First-principles data

## Ca2Ni (Cmcm)
r2SCAN results
cell volume V (Z = 4): 340.0 Å³
volume per atom: 28.33 Å³